compound & space group & case & functional & remark & volume [Å³ per atom] \\
\hline
TaNbSi2N6 & Pbcn & - & r²SCAN & - & 11.6 \\
InGaAlBSb4 & P222, #16 & - & GGA-PBEsol & - & 27.1 \\
Li12ZnNb14O42 & P1, #1 & - & r²SCAN & - & 10.8 \\
BiWO2 & P2/c, #13 & - & r²SCAN & - & 16.0 \\
Cd0.875Sn0.125Se & P63mc & random alloy & r2SCAN+rVV10 & The cell didn't keep the structure that is given, since its atoms moved up to 0.9 Å from their sites, so its values are those of a distorted form & 28.6 \\
In4Sn & C2/m, #12 & - & HSE12 & - & 26.7 \\
La5CuBi3 & P63/mcm & - & GGA-PBEsol & - & 30.0 \\
Ta3Se2 & I4/mmm & - & r²SCAN & - & 20.1 \\
Cs3Tl(SO4)2 & Pmn2_1, #31 & - & r²SCAN & - & 19.8 \\
AuScS2 & R-3m, #166 & - & LDA & - & 21.3 \\
Ra2GdBiO6 & R-3 & - & r²SCAN & - & 16.7 \\
NiCuIn3 & Imma, #74 & - & r²SCAN & - & 18.4 \\